formula & symmetry & method & remark & result \\
\hline
CoNi$_{2}$Ge$_{3}$ & P4/mmm, No. 123 & DFT (r2SCAN) & another spin order may be lower & magnetic moment 1.01 μB/formula unit \\
DyNiSn & Pnma, No. 62 & DFT (r2SCAN) & 4f moments left out & total magnetic moment 0.00 μB per formula unit \\
RuCo$_{2}$Ir$_{2}$ZnGa$_{2}$ & P4mm, No. 99 & DFT (r2SCAN) & another spin order may be lower & magnetic moment per formula unit 4.64 μB \\
Hf$_{3}$Ge$_{2}$ & P4/mbm, No. 127 & r2SCAN+rVV10 & - & total spin moment 0.00 μB/formula unit \\